rhombohedral PbBi2Se4 [R-3m]; r²SCAN+rVV10; net magnetic moment: 0.00 μB/formula unit
hexagonal chromous sulfide [P6_3/mmc]; HSE06 hybrid DFT (remark: not the ground state); net magnetic moment per formula unit: 3.36 μB
MgAl2S4 [Fd-3m]; GGA-PBE; net magnetic moment per formula unit: 0.00 μB
monoclinic MnFeAu4Pd3 [Cm]; r²SCAN+rVV10 (remark: another spin order may be lower); magnetic moment: 8.15 μB per formula unit
trigonal ScAl3SiC4 [P3m1]; r2SCAN meta-GGA; net moment per formula unit: 0.00 μB
cubic GGG [Ia-3d]; r2SCAN meta-GGA (remark: the magnetic order is undecided); net moment: 0.00 μB per formula unit
Li4Pt4BeB [P4/m]; r2SCAN meta-GGA; net magnetic moment: 0.00 μB per formula unit
hexagonal FeGe [P6/mmm]; GGA-PBEsol (remark: other calculations of this phase find no net moment); net moment: 1.25 μB per formula unit